First-principles data

Compound  Symmetry  Case  Method  Remark  Result
PdAg₂  C2/m, monoclinic  -  r2SCAN  -  ε″ (interband, 0.5 eV) 26; ε″ (interband, 0.75 eV) 15; ε″ (interband, 1 eV) 13; ε″ (interband, 1.25 eV) 14; ε″ (interband, 1.5 eV) 15; ε″ (interband, 2 eV) 14
Au3VTe4  P-43m  -  AK13  -  extraordinary minus ordinary refractive index 0.000
beta-BaCu₄S₃  -  Cl on the S site, 8f (0, 0.35, 0.55), growth conditions giving the lowest defect formation energy  r²SCAN with HSE06 band edges  further charges may be stable; The perfect crystal gains by a distortion that a defect or a carrier set off in another calculation, so it is probably unstable at 0 K, and these numbers are for the undistorted form  E_f(q = +1, EF = E_VBM) 0.76 eV; E_f(q = -1, EF = E_VBM) 2.98 eV
C₂H₁₂Cl₂N₈O₁₀Sr  P1̄, triclinic  -  r²SCAN+rVV10  -  N–H nearest-neighbor distance 1.01 Å; C–O nearest-neighbor distance 1.25 Å; O–Cl nearest-neighbor distance 1.43 Å; Sr–O nearest-neighbor distance 2.56 Å
BeCdSn2P4  I-4  -  HSE06  -  computed Eg^dir 1.61 eV; computed Eg (with SOC) 1.58 eV; density ρ 4.47 g/cm^3; decomposition energy (negative if stable) 35 meV per atom
Sr₃PdCu  P2₁/m, monoclinic  -  r2SCAN  -  stiffness coefficient c11 52.7 GPa; stiffness coefficient c12 13.5 GPa; stiffness coefficient c13 10.1 GPa; stiffness coefficient c22 46.2 GPa; stiffness coefficient c23 18.2 GPa; stiffness coefficient c33 34.9 GPa
Ag2GaBS4  I-4  -  r2SCAN  -  electron–LO-phonon coupling constant αe 0.402; electron polaron stabilization energy 15 meV; electron polaron mass 0.23 m_0; Fröhlich coupling constant α for holes 0.836; Eb (hole polaron) 32 meV; effective mass of the hole polaron 1.1 m_0
Ag₂MgSnTe₄  I4̄, tetragonal  -  HSE06 with spin–orbit coupling  -  intrinsic σ/τ along the a axis at 600 K 0.00052 ×10¹⁸ per Ω m s; intrinsic σ/τ along the a axis at 900 K 0.020 ×10¹⁸ per Ω m s; undoped electrical conductivity over relaxation time along the c axis at 600 K 0.00047 ×10¹⁸ per Ω m s; undoped electrical conductivity over relaxation time along the c axis at 900 K 0.017 ×10¹⁸ per Ω m s
distrontium germanide (Sr₂Ge)  Fm3̄m, cubic  -  r²SCAN with spin–orbit coupling  -  band gap Eg including spin-orbit coupling (r2SCAN) 0.55 eV
Sr₃Ca₅Mn₅Ti₃O₂₄  P1, triclinic  -  r²SCAN+U  -  shear modulus 108 GPa; E-modulus 272 GPa; Poisson ratio (ν) 0.26; density ρ 4.81 g/cm^3; incompressibility K 188 GPa; elastic anisotropy index Aᵁ 0.04
Cs₃RuCl₆  C2/m, monoclinic  -  HSE06  -  computed Eg^dir 2.25 eV
K₃Pr₂AcS₆  C2/m, monoclinic  -  r²SCAN+rVV10  4f levels left out  energy above hull (E_hull) 4 meV per atom; density ρ 3.93 g/cm^3; formation enthalpy with spin-orbit coupling -2.142 eV per atom
Ca3Al2Si3O12  Ia-3d  Al on Ca's site  r²SCAN with HSE06 band edges  -  number of unpaired electrons in the +1 charge state 0.00; number of unpaired electrons in the 0 charge state 1; number of unpaired electrons in the -1 charge state 0.00
Ru₄Al₃B₂  P4/mmm, tetragonal  -  r2SCAN  -  perceptual lightness L* 71; a* 1; b* value 1; colour coordinate C* (CIELAB) 2
HfRhAu  I4mm  -  r2SCAN  -  density of states at the Fermi energy including spin-orbit interaction 0.65 per eV per atom
ordered Sr₀.₇₅Ca₀.₂₅O₃  C2, monoclinic  -  HSE06  -  computed lowest direct bandgap 4.533 eV; direction-averaged hole mass mh (harmonic mean) 2.146 m_0
RbHgICl₂  Pmmn, orthorhombic  -  HSE06  -  computed Eg^dir 3.33 eV; computed Eg (with SOC) 3.15 eV; computed Eg^dir (with SOC) 3.15 eV
Ag2PdSn  F-43m  -  r2SCAN  -  Ag–Ag nearest-neighbor distance 2.84 Å; Ag–Pd nearest-neighbor distance 2.84 Å; Pd–Sn nearest-neighbor distance 2.84 Å
Cu₂MgSnTe₄  I4̄2m, tetragonal  Sn-on-Mg antisite defect, growth conditions giving the lowest defect formation energy  r²SCAN+rVV10 with HSE06 band edges  further charges may be stable  defect formation energy at mid-gap 0.86 eV
TaBr2Cl2  Immm  -  r²SCAN with spin–orbit coupling  -  valence-band spin splitting Δv 0.00 meV; VB spin-splitting coefficient α 0.00 eV Å; spin splitting of the conduction band 0.00 meV; spin-splitting strength α in the conduction band 0.00 eV Å
β-silicon nitride  -  Ta interstitial  r²SCAN with HSE06 band edges  -  ZPL for capture of a valence-band hole (initial charge state +1) 3.12 eV; relaxation energy for hole capture in charge state +1 0.70 eV; average phonon energy ⟨ħω⟩ for hole trapping at a defect of charge +1 84 meV; classical hole capture barrier (q = +1) 2.11 eV; luminescence peak if a centre of charge +1 captures a hole radiatively 2.43 eV; photoluminescence linewidth at 300 K for recombination of a valence-band hole with the defect in charge state +1 0.59 eV
Y₂W₂O₇(TeO₃)₂  P1̄, triclinic  -  r2SCAN  -  energy separation between the two highest valence bands 0.11 eV
Mg6SnO8  Fm-3m  N on O's site, site 24e at 0.24 0 0, in the growth that favours it most  r²SCAN with HSE06 band edges  The perfect crystal gains by a distortion that a defect or a carrier set off in another calculation, so it is probably unstable at 0 K, and these numbers are for the undistorted form  E_f(q = +1, EF = E_VBM) 2.54 eV; E_f(q = 0, EF = E_VBM) 3.77 eV; E_f(q = -1, EF = E_VBM) 6.24 eV
Sr₂CaIn₂As₄  C2/m, monoclinic  mobile holes (h⁺)  r²SCAN with spin–orbit coupling  The undoped crystal's own electrons and holes change the coefficient by 10 μV/K or more up to 10¹⁸ per cm³ at 600 K and up to 10¹⁹ at 900 K, and the second set's often at heavier doping and lower temperature too. Those values, of which some even have their sign reversed, hang on the gap, and on giving electrons and holes the same relaxation time. r2SCAN usually makes a gap too narrow. HSE06 gives these bands a gap of 0.73 eV  peak thermoelectric power factor per relaxation time at 300 K 7.0 ×10¹⁰ W/(m K² s); peak thermoelectric power factor per relaxation time at 600 K 20 ×10¹⁰ W/(m K² s); peak thermoelectric power factor per relaxation time at 900 K 35 ×10¹⁰ W/(m K² s)
copper(II) hydrogen selenite (Cu(HSeO₃)₂)  P2₁/c, monoclinic  -  r²SCAN+U  -  H NQCC (absolute value) 0.195 MHz; highest zero-field quadrupole resonance frequency of the H nuclei 0.154 MHz; electric field gradient Vzz at Se -38.5 ×10²¹ V/m²; quadrupole asymmetry parameter for selenium 0.38
Zr₃InN  Pm3̄m, cubic  -  LDA  doubtful: it includes the strain energy of another functional's geometry  formation energy per atom -1.1 eV per atom
ZrTi  Amm2  -  r2SCAN  -  total magnetic moment per atom 0.0 μB/atom
HfTiIr  Imma, orthorhombic  -  r2SCAN  -  D(EF) 0.67 per eV per atom
MnFe4IrSi2  P-4m2  -  r2SCAN  -  bulk modulus B0 195 GPa
Si(001) contacted by Ni₃Si, with interfacial B  -  -  r²SCAN with HSE06 band edges  this method failed its lab check  Schottky barrier height for electrons 0.57 eV; Schottky barrier height for holes 0.55 eV
Ti₂In₂N  R3̄m, rhombohedral  -  r2SCAN  -  density ρ 6.92 g/cm^3; decomposition energy (negative if stable) 74 meV per atom; cohesive energy per atom 4.69 eV per atom; total DOS at the Fermi energy 0.57 per eV per atom
YFe₂Al  Pmma, orthorhombic  -  r²SCAN with spin–orbit coupling  -  spin magnetization 0.71 T